Simulation summary

compound, space group, functional, remark, result
SrMg₂In₃Pd₂, Cm, r2SCAN+D3(BJ), -, unit cell volume (16 atoms) 358.3 Å³
Sc₂TiVO₆, R3, r2SCAN meta-GGA, not the ground state, unit cell volume (hexagonal axes) 328.9 Å³; number of atoms in the cell 30
silver orthosilicate, P4₂/n, r2SCAN meta-GGA, -, unit cell volume (18 atoms) 261.6 Å³; volume per atom 14.53 Å³
Cu₂NbO₄F, Pma2, r2SCAN meta-GGA, -, unit cell volume (Z = 2) 207.8 Å³
SnSi3, Pmma, revPBE, -, volume of the unit cell 193.9 Å³; number of formula units Z 2; volume per atom 24.24 Å³
Mg₂InIrO₆, R3, r2SCAN meta-GGA, -, cell volume (hexagonal axes) 331.2 Å³; number of atoms in the cell 30
Nb₂Cu, I4/mcm, SevenNet-l3i5 (machine-learned potential), -, unit cell volume 195.2 Å³; number of atoms in the cell 12; volume per atom 16.27 Å³
Sn₂GaO, R3m, HISS, -, unit cell volume (hexagonal axes) 256.7 Å³; number of formula units Z 3; volume per atom 21.39 Å³